According to r2SCAN, hafnium zirconium carbide (HfZr4C4) (I4/m) has a net magnetic moment of 0.00 μB per formula unit.